When rhombohedral ferrous sulphite (space group R-3) is calculated with r2SCAN+U, the Fe-projected ⟨ωph⟩ is 182 cm⁻¹, the S-projected ⟨ωph⟩ is 500 cm⁻¹ and the O-projected ⟨ωph⟩ is 458 cm⁻¹.
We ran r2SCAN meta-GGA on orthorhombic AgBi2RuO8 (space group Cmmm) and found that its heat of formation is -0.82 eV atom⁻¹.
We ran rev-vdW-DF2 on a 2D sheet of monoclinic InGa2Te3 (space group C2/m) (2-layer slab) and found that its computed band-gap energy is 1.06 eV.
When tetragonal SrCa4O5 (space group I4/m) (carriers: electrons) is calculated with full matrix elements in PBEsol, on HSE06's bands, the μn computed using full matrix elements is 59 cm²/Vs.